Computed values

According to r²SCAN and r²SCAN+rVV10, SrCaMgBi2 (Cmc21) (remark: signs depend on the cell's orientation) has a Pockels coefficient r33 of 2.56 pm/V, a Pockels coefficient r23 of -1.56 pm/V, a Pockels coefficient r51 of 1.08 pm/V, a Pockels coefficient r42 of -0.76 pm/V and a Pockels coefficient r13 of 0.14 pm/V.